First-principles data

crystal; space group; functional; α²F-weighted log-average phonon energy from r2SCAN [meV]; intrinsic London penetration depth calculated with r²SCAN [nm]; ξ0 (clean limit, r2SCAN) [nm]; r2SCAN superconducting gap anisotropy on the Fermi surface [%]; λ⟨ω²⟩ (r2SCAN) [meV²]; Bc(0 K) [mT]
Li2TlIn; Fm-3m; r2SCAN; 7.2; 32; 338; 32; 158; 24